First-principles data

pyrite-type OsSe2, 189Os Mössbauer spectroscopy
functional: DFT-r2SCAN
osmium isomer shift δIS (rel. to Ir-189 source): 1.13 mm/s

orthorhombic MnFe5GeGa (Amm2, #38), [010] axis strained uniaxially by +0.5%
functional: DFT-HSE06
calculated VBM–CBM gap: 0.0 eV

orthorhombic ZrO2 (Pca2_1, #29), Sb-on-Zr substitution, under the most favorable growth conditions for the defect
functional: r2SCAN with HSE06 band edges
defect formation energy at mid-gap: 0.54 eV

Sc4Co3Ga (P4/mmm)
functional: DFT-r2SCAN
magnetic moment: 0.3 μ_B/atom

triclinic Sr4TiN4 (P-1, #2)
functional: DFT-r2SCAN
elastic modulus c44: 39.6 GPa
elastic modulus c55: 35.8 GPa
elastic modulus c66: 42.3 GPa
elastic modulus c14: -6.4 GPa
elastic modulus c15: 9.0 GPa
elastic modulus c16: -12.0 GPa

monoclinic MnGeCl4 (C2/m, #12)
functional: LDA+U
magnetic moment: 0.8 μ_B/atom

orthorhombic CuPtGaO4 (Imma, #74)
functional: DFT-HSE06
calculated VBM–CBM gap: 1.4 eV

monoclinic Y5SbS5 (C2/m, #12)
functional: r2SCAN+rVV10
reflectivity for light of wavelength 450 nm: 21 %
reflectivity for light of wavelength 550 nm: 15 %
reflectivity for light of wavelength 633 nm: 7 %
reflectivity for light of wavelength 650 nm: 6 %

monoclinic CaBiO3 (C2/c, #15)
functional: DFT-r2SCAN
E above hull: 39 meV atom⁻¹
E_coh: 4.55 eV per atom
D_calc: 6.77 g/cm^3
formation energy with SOC: -1.880 eV per atom

orthorhombic Ga3AlNBi3 (Pmm2, #25)
functional: DFT-HSE06
DOS within ~0.2 eV of EF: 0.365 states/eV per atom

triclinic Ba2Ni7F18 (P-1, #2)
functional: r2SCAN+U
elastic modulus c44: 43.3 GPa
elastic modulus c55: 38.7 GPa
elastic modulus c66: 41.0 GPa
elastic modulus c14: 3.4 GPa
elastic modulus c15: -10.3 GPa
elastic modulus c16: -0.3 GPa

herzenbergite (SnS), p-type carriers
functional: HSE06 with spin–orbit coupling
maximum power factor divided by relaxation time at 300 K with a Seebeck coefficient magnitude of at least 100 μV/K: 5.6 ×10¹⁰ W/(m K² s)

monoclinic Ca2(BO3)Cl (P2_1/c, #14), electron carriers
functional: HSE06 with spin–orbit coupling
thermoelectric power at 300 K and a carrier density of 1e+18 cm⁻³: -395 uV/K
thermoelectric power at 300 K and a carrier density of 1e+19 cm⁻³: -205 uV/K
thermoelectric power at 300 K and a carrier density of 1e+20 cm⁻³: -70 uV/K

MgGe3Te4 (Pm-3m)
functional: r2SCAN+rVV10
ΔEf: -0.3 eV per atom

monoclinic K3NpSn2Se6 (C2/m, #12)
functional: r2SCAN+rVV10
nearest-neighbour Np–Se distance: 2.83 Å
nearest-neighbour Sn–Se distance: 2.93 Å
nearest-neighbour K–Se distance: 3.26 Å

HgNpGeI6 (P312)
functional: r2SCAN+rVV10
E above hull: 129 meV atom⁻¹
E_coh: 2.71 eV per atom
D_calc: 5.39 g/cm^3
formation energy with SOC: -0.638 eV per atom

trigonal BiRuSbO6 (P-31c, #163), (0001)-oriented surface, terminated by a half-occupied layer of Bi, with 3 O beneath
functional: DFT-r2SCAN
Ru magnetic moment (topmost sites, within atomic spheres): 1.04 Bohr magnetons

cubic perovskite KMnF3 (Pm-3m, #221)
functional: PBE+U
bulk modulus K: 58 GPa
experimental value: bulk modulus 64.89 GPa (cubic perovskite, 298 K, adiabatic, from single-crystal elastic constants, ultrasonic pulse)

hexagonal ThRhAl (P-62m, #189)
functional: PBEsol+DMFT at 600 K with a fixed double counting, paramagnetic
DMFT bandgap Eg in the PM phase: 0.0 eV
DMFT mass enhancement: 1.02
DMFT Sommerfeld coefficient per mole of formula units: 4.2 mJ/(mol K²)
maximum instantaneous local moment along a single axis (DMFT): 1.23 Bohr magnetons
largest long-time local moment (z component, paramagnetic DMFT): 0.00 Bohr magnetons

Au (111)/Bi2Se3O10 (110)
functional: r2SCAN+rVV10
remark: this method failed a lab check: work of separation
interfacial work of separation: 0.38 J/m²

hexagonal ZrBeC (P6_3/mmc, #194)
functional: DFT-r2SCAN
ΔEf: -0.6 eV per atom

C4H2ClN3O2 (Pna21)
functional: r2SCAN with spin–orbit coupling
hole-band spin splitting: 0.00 meV
conduction-band spin splitting: 0.00 meV

CaCrO4 (110)/LaYO3 (110)
functional: r2SCAN+rVV10
interfacial work of separation: 1.21 J/m²
d_min (film–substrate): 2.25 Å
interface dipole Δ: 1.75 eV

Al4PAs3 (R3m), -1% biaxial strain in the (0001) plane
functional: DFT-PBEsol
remark: without LO-TO splitting
top zone-centre optical mode: 436 cm-1

Ia-3 La2O3(110) on P31c Ge3N4(10-10)
functional: r2SCAN+rVV10 with HSE06 band edges
VBO (La2O3 − Ge3N4): -1.13 eV
CBO (La2O3 − Ge3N4): -0.04 eV

YP (100)/HfSiO4 (110) interface
functional: r2SCAN+rVV10 with HSE06 band edges
remark: this method failed a lab check: a barrier's change between two metals on one substrate
Schottky barrier to the conduction band: 2.29 eV
Schottky barrier to the valence band: 5.00 eV

hexagonal VMoN2 (P-6m2, #187), (11-20)-oriented surface, film thickness 8.4 Å
functional: DFT-HSE06
DOS within ~0.2 eV of EF: 0.227 states/eV per atom

cubic CrFe3 (Pm-3n, #223)
functional: DFT-r2SCAN
bare plasma frequency ωpl: 3.46 eV
root-mean-square Fermi velocity: 3.29 ×10⁵ m/s
ρλ: 15.0 ×10⁻¹⁶ Ω m²
transport spin polarization Pt: 18 %

rhombohedral Nd6TcO12 (R-3, #148)
functional: DFT-HSE06
remark: 4f levels left out
calculated VBM–CBM gap: 1.6 eV

NiAl0.233Ga0.767 (Pm-3m, #221), random mixed crystal
functional: DFT-r2SCAN
ΔEf: -0.4 eV per atom

triclinic Lu4Ti3O12 (P1, #1), (01-2)-oriented surface
functional: DFT-r2SCAN
surface energy: 1.0 J/m²

cubic NiZnGe (F-43m, #216)
functional: DFT-r2SCAN
per-atom electron population of the occupied Ni(3d) states: 9.0
barycentre of the filled part of the Ni 3d band referenced to the Fermi energy: -2.14 eV
per-atom electron population of the occupied Zn(3d) states: 10
barycentre of the filled part of the Zn 3d band referenced to the Fermi energy: -7.38 eV
per-atom electron population of the occupied Ge(4s) states: 1.6
barycentre of the filled part of the Ge 4s band referenced to the Fermi energy: -8.86 eV